First-principles data

We ran r²SCAN on AgCu₅ (space group #47) and found that its mean interband ε2 from 800 to 2500 nm is 5.5.
We ran r²SCAN+rVV10 on Ba₃Ge₂Sb₂ (space group #71) and found that its plasma frequency is 2.71 eV, its rms Fermi velocity is 4.87 ×10⁵ m/s, its resistivity times mean free path is 37.9 ×10⁻¹⁶ Ω m², its lowest plasma frequency is 1.70 eV, its highest plasma frequency is 3.86 eV and its resistivity times mean free path along best axis is 23.7 ×10⁻¹⁶ Ω m².
We ran r²SCAN on a (110)-oriented surface of RhNdGe₃ (space group #107) and found that its surface energy is 1.1 J/m².
We ran r²SCAN on CoMnYGe₂ (space group #119) and found that its states at the Fermi level per eV per atom of its element (Y 4d) is 0.13, its states at the Fermi level per eV per atom of its element (Mn 3d) is 0.18, its states at the Fermi level per eV per atom of its element (Co 3d) is 0.15, its states at the Fermi level per eV per atom of its element (Ge 4s) is 0.005 and its states at the Fermi level per eV per atom of its element (Ge 4p) is 0.047.
We ran HSE on IrPt₂RbSe₆ (space group #162) and found that its theoretical least direct gap is 2.13 eV.
We ran PET-OMat-S (machine-learned potential) on RhBa₃C₃N₃ (space group #176) (under uniaxial strain of -1.6% in the [112̄0] direction) and found that its energy relative to the unstrained cell is 1.035 meV/atom and its uniaxial stress, positive in tension is -0.960 GPa.
When SbI₃Br₂Cl₆ (space group #2) (P = 1.5 GPa) is calculated with HSE06+D3(BJ) (remark: without LO-TO splitting), the highest zone-center phonon frequency is 381 cm⁻¹.
We ran r²SCAN+rVV10 with HSE06 band edges on the point defect Seᵢ in CdMg₂Se₃ (space group #9) and found that its unpaired electrons (charge +2) is 0.00, its unpaired electrons (charge +1) is 1, its unpaired electrons (charge 0) is 0.00 and its unpaired electrons (charge -1) is 1.
When N on Ga's site in ScGa3N4 (space group Cm) (site 2a at 0.5 0 0.49) is calculated with r²SCAN with HSE06 band edges (remark: further charges may be stable), the unpaired electrons (charge +2) is 0.00, the unpaired electrons (charge +1) is 1, the unpaired electrons (charge 0) is 0.00 and the unpaired electrons (charge -1) is 1.
When CeBiNSe2 (space group P4/nmm) is calculated with r²SCAN+rVV10, the nearest neighbours (Ce–N) is 2.30 Å and the nearest neighbours (Bi–Se) is 2.65 Å.
When Ti₄PTe₅ (space group #12) is calculated with r²SCAN, the states at Fermi level with spin-orbit coupling is 0.44 per eV per atom.
When A15 AuZr₃ is calculated with vdW-DF2, the formation energy is -0.3 eV per atom.
When CdIn2Se4 (space group P-42m) (at 300 K) is calculated with r²SCAN+rVV10, the lattice thermal conductivity is 4.3 W/(m K), the isotopically pure lattice thermal conductivity is 4.4 W/(m K), the lattice thermal conductivity in 100 nm grains is 2.7 W/(m K), the lattice thermal diffusivity is 3.1 mm²/s, the isochoric heat capacity is 1.39 MJ/(m³ K) and the heat capacity weighted anharmonic linewidth percent of frequency is 1.1.
We ran r²SCAN on CuAgSbO₄ (space group #74) and found that its vibrational free energy (50 K) is 61 meV/atom, its vibrational free energy (100 K) is 58 meV/atom, its vibrational free energy (200 K) is 46 meV/atom, its vibrational free energy (298 K) is 27 meV/atom, its vibrational free energy (600 K) is -70 meV/atom and its vibrational free energy (1000 K) is -254 meV/atom.
We ran r²SCAN+U on FeRb₃O₃ (space group #12) (absolute temperature 300 K) and found that its median free path (heat carriers) is 6.0 nm, its median speed (heat carriers) is 1.9 km/s and its median lifetime (heat carriers) is 3.2 ps.
When BaMg5Sb4 (space group P-3m1) is calculated with HSE06 + SOC, the undoped conductivity over relaxation time (a, 600 K) is 0.010 ×10¹⁸ per Ω m s, the undoped conductivity over relaxation time (a, 900 K) is 0.17 ×10¹⁸ per Ω m s, the undoped conductivity over relaxation time (c, 600 K) is 0.011 ×10¹⁸ per Ω m s and the undoped conductivity over relaxation time (c, 900 K) is 0.13 ×10¹⁸ per Ω m s.
When ZrSiC₂ (space group #156) is calculated with SOGGA11, the hole mass (harmonic mean over directions) is 0.284 m_e, the shear modulus (Hill average) is 51.42 GPa, the Young's modulus (Hill average) is 140.0 GPa, the elastic constant C11 is 274.6 GPa and the elastic constant C12 is 104.6 GPa.
When SnAuAgBaSe₄ (space group #5) (absolute temperature 300 K) is calculated with r²SCAN+rVV10, the cubic forces at classical thermal displacements percent of harmonic is 23, the four phonon percent of heat carrying phonons scattering is 20 and the tunnelling percent of conductivity is 15.
We ran r²SCAN+rVV10 shifted to the HSE06 gap on Hg₂Rb₃Br₅Cl₂ (space group #139) and found that its theoretical onset above band gap is 1.16 eV, its onset of direct absorption at 10 per μm is 3.66 eV, its direct absorption at 589 nm is 4.3 per μm and its efficiency of an ideal solar cell 0.5 μm thick by direct absorption is 6.7 %.
We ran r²SCAN on RuCePO (space group #129) and found that its site moments (Ce) is 0.65 μB.
We ran r²SCAN on ordered Ta₀.₆₂₅Nb₀.₃₇₅ (space group #123) and found that its volume is 18 Å³ per atom.
We ran r²SCAN + SOC on elpasolite GdNaCs₂Br₆ and found that its spin magnetisation is 0.23 T.
When alpha-gallium oxyhydroxide is calculated with HSE06 with spin-orbit coupling where it matters, over all directions, the mean electron effective mass is 0.32 electron masses.
We ran r²SCAN+rVV10 on KPbSnBr6 (space group P-31c) and found that its field gradient Vzz (K) is 0.128 ×10²¹ V/m², its field gradient's asymmetry (K) is 0.00, its quadrupole coupling size (K) is 0.186 MHz, its highest NQR line (K) is 0.093 MHz, its field gradient Vzz (Pb) is 3.94 ×10²¹ V/m² and its field gradient's asymmetry (Pb) is 0.00.
We ran r²SCAN on Mn2RuN (space group R3m) and found that its quadrupole coupling size (N) is 0.404 MHz and its highest NQR line (N) is 0.347 MHz.
When CuCs₂Sb (space group #63) is calculated with r²SCAN+rVV10, the mean Bader charge (Cs) is 0.69 e, the mean Bader charge (Cu) is -0.27 e and the mean Bader charge (Sb) is -1.11 e.
When SnSr₃S₄ (space group #25) is calculated with r²SCAN+rVV10 shifted to the HSE06 gap, the refractive index at long wavelengths is 2.60, the electronic permittivity is 6.78, the refractive index at 589 nm is 2.76, the birefringence at long wavelengths is 0.305, the birefringence at 589 nm is 0.338 and the onset of direct absorption at 1 per μm is 1.15 eV.
When InRh₂NiC (space group #123) is calculated with r²SCAN, the mean Bader basin volume (Ni) is 11.0 Å³, the mean Bader basin volume (Rh) is 15.3 Å³, the mean Bader basin volume (In) is 15.2 Å³ and the mean Bader basin volume (C) is 7.6 Å³.
When Rb3Cu2CoCl9 (space group P-3m1) is calculated with r²SCAN+U, the formation energy is -1.4 eV per atom.
When Sr3Co2CmO8 (space group Cm) is calculated with HSE, the sizes of the largest moments within atomic spheres (Cm) is 6.46 μB, the sizes of the largest moments within atomic spheres (Co) is 1.68 μB and the sizes of the largest moments within atomic spheres (O) is 0.12 μB.
When PdNiV (space group #44) is calculated with r²SCAN, the mean Bader charge (V) is 1.12 e, the mean Bader charge (Ni) is -0.38 e and the mean Bader charge (Pd) is -0.74 e.
When Pnnm PtGe2(101) on Fm-3m CoSi2(111) is calculated with r²SCAN+rVV10, the work of separation is 2.46 J/m² and the shortest distance across is 2.37 Å.